Computed values

formula; space group; functional; calculated band gap with spin-orbit coupling [eV]
HfNiPdZn; I-4m2; r2SCAN; 0.00